Simulation summary

* K₂CuVTe₄ in Fddd: r2SCAN+rVV10 volume of the conventional unit cell 2081 Å³, number of formula units Z 8, volume per atom 32.52 Å³
* Sc₂SnS₄ in Cmcm: r2SCAN meta-GGA unit cell volume 601.4 Å³, number of formula units Z 4
* MgIrAs₂Se₆ in Pbca: r2SCAN+rVV10 cell volume (Z = 8) 1708 Å³
* YCo₂SiP in I4mm: SevenNet-l3i5 (machine-learned potential) unit cell volume (Z = 2) 143.1 Å³, volume per atom 14.31 Å³
* Al₂PN in P4/mmm: r2SCAN meta-GGA volume of the conventional unit cell (4 atoms) 49.66 Å³
* Sr₈Ni₃N₈ in C2/m: r2SCAN meta-GGA unit cell volume (Z = 2) 708.3 Å³
* Cd₃Ga₂Ti₃O₁₂ in P1: r2SCANh conventional cell volume 212.6 Å³, number of atoms in the cell 20
* YScZnIn in P42/mmc: r2SCAN meta-GGA volume of the unit cell 181.5 Å³, number of atoms in the cell 8, volume per atom 22.69 Å³